Simulation summary

1. Ge2H8N2 (P21/c): r2SCAN+D3(BJ) unit cell volume 255.5 Å³, number of atoms in the cell 24
2. orthorhombic SiGe9 (Imm2, #44): LDA unit cell volume (20 atoms) 445.9 Å³
3. tetragonal CuMn2InTe4 (I-42m, #121): B3LYP unit cell volume 526.7 Å³, number of formula units Z 2, volume per atom 32.92 Å³
4. cubic Cs2PbHgF6 (Fm-3m, #225): r2SCAN unit cell volume (Z = 4) 833.2 Å³
5. Rh2Ni3 (R-3m): r2SCAN (remark: doubtful) unit cell volume (hexagonal axes) 182.2 Å³, number of atoms in the cell 15
6. orthorhombic CaHOF (Pmn2_1, #31): r2SCAN+D3(BJ) unit cell volume (8 atoms) 95.88 Å³
7. Sr6Sn2O (P-3m1): SevenNet-l3i5 (machine-learned potential) unit cell volume (9 atoms) 290.2 Å³, volume per atom 32.24 Å³
8. rhombohedral Lu2FeAl3 (R-3m, #166): PBE unit cell volume (hexagonal axes) 330.5 Å³, number of atoms in the cell 18
9. monoclinic ZnBr3 (C2, #5): PBEsol unit cell volume 522.9 Å³, number of atoms in the cell 16
10. rhombohedral CaNiF6 (R-3m, #166): r2SCAN unit cell volume (hexagonal axes, Z = 3) 268.8 Å³
11. monoclinic Na2CdNiF6 (P2_1/c, #14): r2SCAN+U unit cell volume 250.6 Å³, number of atoms in the cell 20, volume per atom 12.53 Å³
12. cubic LiScSi (F-43m, #216): r2SCAN unit cell volume (Z = 4) 246.6 Å³